At the r2SCAN+rVV10 level, rhombohedral K₃Pu₃SnS₈ in #166 shows a total DOS at the Fermi energy calculated with SOC of 0.50 per eV per atom.